First-principles data

[r2SCAN+rVV10] C14H12Br4Hg2N4 (P-1): calculated band gap = 2.70 eV